Computed values

Formula	Symmetry	Functional	Result
orthorhombic intermetallic VAl	Cmmm	r²SCAN-L	conventional cell volume (4 atoms) 55.99 Å³
monoclinic AgInTe₂O₈	C2/m	DFT-r2SCAN	unit-cell volume (24 atoms) 384.5 Å³; volume per atom 16.02 Å³
TiO₂-II	Pbcn	rigid-ion Morse (force field)	conventional cell volume 124.9 Å³; number of formula units Z 4; volume per atom 10.41 Å³
monoclinic Sb₂OSeS	C2/m	r²SCAN+rVV10	unit cell volume (40 atoms) 912.8 Å³; volume per atom 22.82 Å³
tetragonal lead tin selenide (Pb₂SnSe₃)	I4/mmm	DFT-PBEsol	unit cell volume 332.3 Å³; number of atoms in the cell 12
rhombohedral Sn₂AsS	R-3m	DFT-r2SCAN	cell volume V (hexagonal axes, Z = 3) 287.0 Å³
orthorhombic intermetallic Pd₂CuAl	Pmmm	mBEEF	cell volume V 53.57 Å³; number of formula units Z 1
MnCoGe	Pnma	r²SCAN+rVV10	unit-cell volume (Z = 4) 153.9 Å³